Hf2NbCr2N5 [R3m]
functional: MACE-MPA-0 (machine-learned potential)
unit cell volume (hexagonal axes, 30 atoms): 311.4 Å³

CdCs4MgSn2 [C2/m, no. 12]
functional: r²SCAN
unit cell volume: 756.2 Å³
number of formula units Z: 2

FeRuSnZr [P4/nmm, no. 129]
functional: GGA-PBEsol
unit cell volume: 124.1 Å³
number of formula units Z: 2

AcH2N2Na [C2/m, no. 12]
functional: PBE0
unit cell volume (Z = 4): 325.0 Å³

CoCuNiPt [Pmmm, no. 47]
functional: GGA-PBEsol
unit cell volume (4 atoms): 47.77 Å³

CsCl-type CsI
functional: r2SCAN+rVV10, at 300 K with vibrations
unit cell volume (2 atoms): 96.84 Å³
volume per atom: 48.42 Å³

MgO2V [C2/m, no. 12]
functional: GGA-PBEsol
unit cell volume: 74.29 Å³
number of formula units Z: 2

LuCuO2 [R-3m]
functional: r²SCAN
unit cell volume (hexagonal axes, 12 atoms): 173.6 Å³
volume per atom: 14.47 Å³